Task: estimate the rev-vdW-DF2 result for MoSn₃S₈ in No. 6.
Answer: cell volume V 266.0 Å³ and number of atoms in the cell 12

Task: estimate the MACE-MPA-0 (machine-learned potential) result for W₃CrO₁₂ in No. 8.
Answer: unit cell volume (32 atoms) 454.0 Å³ and volume per atom 14.19 Å³

Q: What does r2SCAN+rVV10 give for ZrSe₂ in No. 227?
A: The volume of the conventional unit cell is 1248 Å³ and the number of atoms in the cell is 48.

Q: What does r²SCAN give for Zr₆C₃N₂ in No. 12?
A: The cell volume V is 305.3 Å³ and the number of formula units Z is 2.